Calculated properties

Within r2SCAN+rVV10, ZnIn2S4 (P2_1/m, no. 11) is found to have an elongation of the equilibrium shape of 1.28, a flatness of the equilibrium shape of 3.38, a share of the equilibrium shape on its main form of face of 66 %, a mean surface energy of the equilibrium shape of 0.30 J/m², a formation energy of a 5 nm particle of -0.750 eV per atom and a sphericity of the equilibrium shape of 0.68.

Within r2SCAN+rVV10 with HSE06 band edges, C2/m Zn2V2O7(110) on P63mc AlN(10-10) is found to have a valence offset (film less substrate) of -1.81 eV and a conduction offset (film less substrate) of -4.00 eV.

Cr2CN (Pmm2, no. 25) was studied in r2SCAN meta-GGA, where its elastic constant (C44) equals 257 GPa, its elastic constant (C55) equals 254 GPa and its elastic constant (C66) equals 254 GPa.

Rh3V2O10 (P42/mnm) (double counting: following, bands: pbesol, kelvin: 600) was studied in PBEsol+DMFT at 600 K, paramagnetic (remark: with its metals' d counts shifted unequally), where its mass enhancement by DMFT equals 1.22 and its electronic heat capacity coefficient γ by DMFT, per formula unit equals 19.7 mJ/(mol K²).

Within SevenNet-0 (machine-learned potential), SnSiC3 (R3m, no. 160) (remark: doubtful: it includes the strain energy of another functional's geometry) is found to have a formation energy of 1.01 eV/atom.

Zr4Co3NiSi4 (I-42m) (+1.5% biaxial strain in the (001) plane, other dimensions held) was studied in PBEsol+DMFT, where its largest lasting moment of a d shell in the paramagnet equals 0.401 μB, its largest instantaneous moment of a d shell equals 1.429 μB and its mass enhancement of the quasiparticles equals 1.274.

BaCu3O4 (Cmmm, no. 65) was studied in PBEsol+U, where its highest polar longitudinal frequency equals 611 cm-1.

The (0001) surface of Ir2Al5 (P63/mmc) (ending in half a plane of Al over 3 Al) was studied in r2SCAN meta-GGA, where its outer atoms move out from slab middle (Al) equals -0.04 Å.

Within r2SCAN meta-GGA, Pt4GeSi (P4/mmm) is found to have a unscreened plasma energy of free electrons of 7.19 eV, a least unscreened plasma energy over polarisations of 5.96 eV, a lowest plasmon of 20.52 eV, a plasmonic quality −ε1/ε2 at 633 nm of 0.37, a sunlight absorbed by an opaque piece of 34 % and a daylight through a 10 nm film of 28 %.

La4Ag2Au3 (C2/m, no. 12) was studied in r2SCAN meta-GGA, where its electrons per atom (filled shells, La 5d) equals 2.3, its band centre from the Fermi level (filled shells, La 5d) equals -2.04 eV, its electrons per atom (filled shells, La 4f) equals 0.2, its band centre from the Fermi level (filled shells, La 4f) equals -1.97 eV, its electrons per atom (filled shells, Ag 4d) equals 9.8 and its band centre from the Fermi level (filled shells, Ag 4d) equals -4.99 eV.

Within r2SCAN meta-GGA, HfS2 (Fd-3m, no. 227) (calculated at 300 K) is found to have a frequency below which heat is carried (50%) of 35 cm-1 and a frequency below which heat is carried (90%) of 69 cm-1.

Within r2SCAN meta-GGA, Mg3Ir (Pnma) is found to have a reflectance (450 nm) of 58 %, a reflectance (550 nm) of 59 %, a reflectance (633 nm) of 59 % and a reflectance (650 nm) of 59 %.

N-type carriers in Sc2AlF9 (P-3m1, no. 164) was studied in r2SCAN + spin-orbit coupling (remark: The electrons are so heavy that they may hop rather than move in bands, which the calculation assumes), where its Seebeck coefficient at 900 K (doping 1e+18 per cm³) equals -902 μV/K, its Seebeck coefficient at 900 K (doping 1e+19 per cm³) equals -704 μV/K, its Seebeck coefficient at 900 K (doping 1e+20 per cm³) equals -505 μV/K and its Seebeck coefficient at 900 K (doping 1e+21 per cm³) equals -306 μV/K.

Within HSE06 hybrid DFT, Zn3InAlO6 (R3m, no. 160) is found to have a formation energy of -1.92 eV/atom.

YCuPH (P4/nmm, no. 129) was studied in HSE06 hybrid DFT, where its theoretical band gap equals 0.00 eV.

KBrCl2 (R-3m, no. 166) was studied in PET-OMAD-S (machine-learned potential), where its elastic constant C11 equals 9.76 GPa, its elastic constant C12 equals 10.71 GPa, its elastic constant C13 equals 10.77 GPa, its elastic constant C33 equals 17.37 GPa, its elastic constant C44 equals -1.75 GPa and its highest zone-centre vibration of the computed cell equals 270.7 cm⁻¹.

BaLa3Mg4 (Pmmm) was studied in r2SCAN meta-GGA, where its field gradient Vzz (Ba) equals 5.51 ×10²¹ V/m², its field gradient's asymmetry (Ba) equals 0.16, its quadrupole coupling size (Ba) equals 31.4 MHz and its highest NQR line (Ba) equals 15.8 MHz.

BeHgMg2S4 (R3m) was studied in r2SCAN meta-GGA, where its lattice constant a equals 3.885 Å, its lattice constant c equals 39.11 Å, its density equals 3.766 g/cm³ and its mean distance to the nearest neighbour equals 2.331 Å.

The Hf_Sn defect in TiSnSe4 (P-3m1, no. 164) (1 in every 8 substituted) was studied in r2SCAN meta-GGA (remark: doubtful: it includes the strain energy of another functional's geometry), where its substitution energy equals -2.89 eV.

LiTlO (Pmmn, no. 59) was studied in HSE06 hybrid DFT, where its theoretical band gap equals 1.20 eV.

the 1L MoSSe (S side down)/ZrSiTe interface was studied in r2SCAN+rVV10 with HSE06 band edges (remark: this method failed a lab check: a barrier's change between two contacts, against spectra), where its electron barrier equals 0.631 eV and its hole barrier equals 1.316 eV.

a-Hf0.36Al0.33Si0.31O1.84 was studied in r2SCAN+rVV10 (remark: a learned potential made the glass), where its harmonic heat capacity (500 K) equals 0.532 J/(g K) and its harmonic heat capacity (600 K) equals 0.558 J/(g K).

Within AMSET without the carriers' screening of phonons (r2SCAN's bands fitted to HSE06's, with spin-orbit coupling), NbFeSb (F-43m) (temperature: 300, bands: hse06, carriers: electrons, doping: 19) is found to have a Seebeck coefficient with 10¹⁹ electrons per cm³ at 300 K by AMSET of -223 μV/K, a peak power factor with electrons at 300 K by AMSET of 25.1 μW/(cm K²), a peak power factor with electrons at 300 K by AMSET along the best axis of 25.1 μW/(cm K²), a ratio of the best axis's peak power factor with electrons at 300 K by AMSET to the worst axis's at that doping of 1.0 and a peak figure of merit with electrons at 300 K for an assumed lattice of 0.53.

CaTiPt2Zn (I-4m2, no. 119) was studied in r2SCAN meta-GGA, where its mean Bader charge (Ca) equals 1.44 e, its mean Bader charge (Ti) equals 1.48 e, its mean Bader charge (Pt) equals -1.56 e and its mean Bader charge (Zn) equals 0.21 e.